First-principles data

crystal & space group & functional & result & experiment \\
\hline
Cr2LiF6 & C2, no. 5 & r2SCAN meta-GGA & density 3.78 g/cm³; energy above competing phases 17 meV/atom; cohesive energy 4.53 eV/atom & - \\
ZnSO4 & Cmcm & r2SCAN+rVV10 & density 4.11 g/cm³; energy above competing phases -65 meV/atom; cohesive energy 4.31 eV/atom & ZnSO4 (Pnma): cohesive energy = 2389 kJ/mol (standard enthalpy of atomisation at 298 K); ZnSO4 (zinkosite, Pnma): density = 3.883 g/cm³ (298 K) \\
AgLi3 & Pm-3m, no. 221 & DFT (PBEsol) & density 3.297 g/cm³; mean distance to the nearest neighbour 2.840 Å; lattice constant a 4.017 Å; mean distance from Li to its 12 nearest neighbours 2.840 Å; mean distance from Ag to its 12 nearest neighbours 2.840 Å & - \\
SnTlZn2Rh4 & P4/mmm, no. 123 & r2SCAN meta-GGA & density 11.83 g/cm³; cohesive energy 4.13 eV/atom; states at Fermi level 0.167 per eV per atom & - \\